Calculated properties

Formula, Space group, System, Theory, Remark, Result
SnTa2O6, C2/c, holes, r²SCAN+SOC, -, "S (600 K, doping 1e+18 cm⁻³) 649 μV K⁻¹; S (600 K, doping 1e+19 cm⁻³) 451 μV K⁻¹; S (600 K, doping 1e+20 cm⁻³) 255 μV K⁻¹; S (600 K, doping 1e+21 cm⁻³) 83 μV K⁻¹"
CaH₄MgNi, "P2₁3, No. 198", CB electrons, HSE06+SOC, -, "S (600 K, doping 1e+18 cm⁻³) -779 μV K⁻¹; S (600 K, doping 1e+19 cm⁻³) -581 μV K⁻¹; S (600 K, doping 1e+20 cm⁻³) -383 μV K⁻¹; S (600 K, doping 1e+21 cm⁻³) -192 μV K⁻¹"
Br₄Li₂Mg, "Cmmm, No. 65", p-type conduction, HSE06+SOC, -, "S (600 K, doping 1e+18 cm⁻³) 741 μV K⁻¹; S (600 K, doping 1e+19 cm⁻³) 542 μV K⁻¹; S (600 K, doping 1e+20 cm⁻³) 346 μV K⁻¹; S (600 K, doping 1e+21 cm⁻³) 161 μV K⁻¹"
AgAlS₄Zn₂, "I4̄2m, No. 121", p-type conduction, r²SCAN+SOC, -, "S (600 K, doping 1e+18 cm⁻³) 797 μV K⁻¹; S (600 K, doping 1e+19 cm⁻³) 599 μV K⁻¹; S (600 K, doping 1e+20 cm⁻³) 402 μV K⁻¹; S (600 K, doping 1e+21 cm⁻³) 214 μV K⁻¹"
MoO₅Zr, "C2/c, No. 15", CB electrons, HSE06+SOC, -, "S (600 K, doping 1e+18 cm⁻³) -640 μV K⁻¹; S (600 K, doping 1e+19 cm⁻³) -443 μV K⁻¹; S (600 K, doping 1e+20 cm⁻³) -253 μV K⁻¹; S (600 K, doping 1e+21 cm⁻³) -103 μV K⁻¹"
Ba₂Mg₂Sb₃, "C2/m, No. 12", p-type conduction, r²SCAN+SOC, "The undoped crystal's own electrons and holes change the coefficient by 10 μV/K or more up to 10¹⁸ per cm³ at 600 K and up to 10¹⁹ at 900 K, and the second set's often at heavier doping and lower temperature too. Those values hang on the gap, and on giving electrons and holes the same relaxation time. r2SCAN usually makes a gap too narrow. HSE06 gives these bands a gap of 0.68 eV", "S (600 K, doping 1e+18 cm⁻³) 240 μV K⁻¹; S (600 K, doping 1e+19 cm⁻³) 355 μV K⁻¹; S (600 K, doping 1e+20 cm⁻³) 169 μV K⁻¹; S (600 K, doping 1e+21 cm⁻³) 11 μV K⁻¹"
BiO₄Sc, "Cmmm, No. 65", p-type conduction, HSE06+SOC, -, "S (600 K, doping 1e+18 cm⁻³) 656 μV K⁻¹; S (600 K, doping 1e+19 cm⁻³) 459 μV K⁻¹; S (600 K, doping 1e+20 cm⁻³) 265 μV K⁻¹; S (600 K, doping 1e+21 cm⁻³) 107 μV K⁻¹"
Ba2WO5, Pnma, electrons, r²SCAN+SOC, -, "S (600 K, doping 1e+18 cm⁻³) -720 μV K⁻¹; S (600 K, doping 1e+19 cm⁻³) -521 μV K⁻¹; S (600 K, doping 1e+20 cm⁻³) -322 μV K⁻¹; S (600 K, doping 1e+21 cm⁻³) -117 μV K⁻¹"
half-Heusler HoNiSb, -, p-type conduction, r²SCAN+SOC, "The undoped crystal's own electrons and holes change the coefficient by 10 μV/K or more up to 10¹⁹ per cm³ at 600 K and up to 10²⁰ at 900 K, and the second set's often at heavier doping and lower temperature too. Those values hang on the gap, and on giving electrons and holes the same relaxation time. In the DFT code and without spin-orbit coupling, HSE06 gives these bands a gap of 0.44 eV", "S (600 K, doping 1e+18 cm⁻³) 129 μV K⁻¹; S (600 K, doping 1e+19 cm⁻³) 326 μV K⁻¹; S (600 K, doping 1e+20 cm⁻³) 194 μV K⁻¹; S (600 K, doping 1e+21 cm⁻³) 64 μV K⁻¹"
Bi₂ClLuO₄, "P4/mmm, No. 123", CB electrons, r²SCAN+SOC, -, "S (600 K, doping 1e+18 cm⁻³) -438 μV K⁻¹; S (600 K, doping 1e+19 cm⁻³) -245 μV K⁻¹; S (600 K, doping 1e+20 cm⁻³) -90 μV K⁻¹"
ordered inverse spinel magnesium orthostannate, "P4₁22, No. 91", p-type conduction, r²SCAN+SOC, -, "S (600 K, doping 1e+18 cm⁻³) 797 μV K⁻¹; S (600 K, doping 1e+19 cm⁻³) 599 μV K⁻¹; S (600 K, doping 1e+20 cm⁻³) 402 μV K⁻¹; S (600 K, doping 1e+21 cm⁻³) 212 μV K⁻¹"
potassium pentavanadate, "P31m, No. 157", CB electrons, HSE06+SOC, -, "S (600 K, doping 1e+18 cm⁻³) -749 μV K⁻¹; S (600 K, doping 1e+19 cm⁻³) -551 μV K⁻¹; S (600 K, doping 1e+20 cm⁻³) -353 μV K⁻¹; S (600 K, doping 1e+21 cm⁻³) -158 μV K⁻¹"
Ag₂HgI₂S, "Cmc2₁, No. 36", p-type conduction, HSE06+SOC, -, "S (600 K, doping 1e+18 cm⁻³) 668 μV K⁻¹; S (600 K, doping 1e+19 cm⁻³) 470 μV K⁻¹; S (600 K, doping 1e+20 cm⁻³) 278 μV K⁻¹; S (600 K, doping 1e+21 cm⁻³) 116 μV K⁻¹"
hexagonal trisodium antimonide, "P6₃/mmc, No. 194", p-type conduction, r²SCAN+SOC, "The undoped crystal's own electrons and holes change the coefficient by 10 μV/K or more up to 10¹⁸ per cm³ at 900 K, and the second set's often at heavier doping and lower temperature too. Those values hang on the gap, and on giving electrons and holes the same relaxation time. r2SCAN usually makes a gap too narrow. HSE06 gives these bands a gap of 0.85 eV", "S (600 K, doping 1e+18 cm⁻³) 626 μV K⁻¹; S (600 K, doping 1e+19 cm⁻³) 430 μV K⁻¹; S (600 K, doping 1e+20 cm⁻³) 250 μV K⁻¹; S (600 K, doping 1e+21 cm⁻³) 113 μV K⁻¹"
CuLa₃S₇Si, "P6₃, No. 173", CB electrons, r²SCAN+SOC, -, "S (600 K, doping 1e+18 cm⁻³) -617 μV K⁻¹; S (600 K, doping 1e+19 cm⁻³) -418 μV K⁻¹; S (600 K, doping 1e+20 cm⁻³) -222 μV K⁻¹; S (600 K, doping 1e+21 cm⁻³) -37 μV K⁻¹"
Y(NH3)(BH4)3, Cmc21, electrons, r²SCAN+SOC, -, "S (600 K, doping 1e+18 cm⁻³) -638 μV K⁻¹; S (600 K, doping 1e+19 cm⁻³) -440 μV K⁻¹; S (600 K, doping 1e+20 cm⁻³) -244 μV K⁻¹; S (600 K, doping 1e+21 cm⁻³) -65 μV K⁻¹"